r2SCAN predicts that MgAg4Sn (C2/m) has a magnesium electric field gradient (Vzz) of 0.40 ×10²¹ V/m², a Mg quadrupolar asymmetry parameter ηQ of 0.96, an absolute value of eQV_zz/h at the magnesium nucleus of 1.90 MHz, a highest Mg NQR frequency of 0.506 MHz, a tin electric field gradient (Vzz) of 3.67 ×10²¹ V/m² and a Sn quadrupolar asymmetry parameter ηQ of 0.94.
HSE06+SOC gives conduction-band electrons in palmierite (lead potassium sulfate) a largest ratio of power factor to scattering time at 300 K of 11 ×10¹⁰ W/(m K² s), a largest ratio of power factor to scattering time at 600 K of 12 ×10¹⁰ W/(m K² s) and a largest ratio of power factor to scattering time at 900 K of 10 ×10¹⁰ W/(m K² s).
r2SCAN predicts that Nd3RuO7 (Amm2) has a separation of the two highest valence bands in the VBM spin channel of 0.01 eV.
r²SCAN, Reuss's bound at 300 K gives ε-NiIn (P6/mmm) a r2SCAN Reuss-averaged bulk modulus at 300 K of 111.0 GPa.
r2SCAN predicts that Fe2AsP3 (Pm) has a total (electronic + ionic) dielectric constant of 31.9.
r²SCAN+rVV10 gives TmMg(100) grown on SrHCl(001) a shortest interatomic distance across the interface of 2.76 Å and an interfacial dipole of 0.59 eV.
r²SCAN with hybrid band edges gives the amorphous Ca0.6Zr0.4O1.02N0.25/GaN heterojunction (remark: a learned potential made the glass) a valence band discontinuity ΔEv (positive if higher in GaN) of -0.441 eV.
r²SCAN+U predicts that NiGeO3 (R-3) (at T = 300 K) has a cubic force at classical thermal amplitudes (% of harmonic) of 13, a four-phonon share of heat-carrying phonon scattering in per cent of 3 and a wave-like tunneling share of κL in percent of 2.
r2SCAN predicts that AgBi4F13 (I-4) has an electron Fröhlich parameter αe of 10.1 and an effective LO phonon energy ħω_LO of 45 meV.
r2SCAN gives MnRuIr3 (C2/m) a total magnetic moment per atom of 0.00 μB/atom.
r2SCAN gives CaLaNiCu (Amm2) a D(E) averaged from about 0.2 eV below to about 0.2 eV above EF of 0.725 states/eV per atom and a mean Fermi velocity ⟨vF⟩ of 3.568 10⁵ m/s.
r²SCAN with HSE06 band edges predicts that ScSi on Si(110), with segregated P (remark: this method failed its lab check) has an n-type SBH of 0.40 eV and a p-type SBH of 0.72 eV.